Computed values

Crystal  Space group  Functional  Cu phonon band center [cm-1]  In phonon band center [cm-1]  Se phonon band center [cm-1]  S phonon band center [cm-1]
CuInSeS  I212121  r2SCAN meta-GGA  110  122  156  259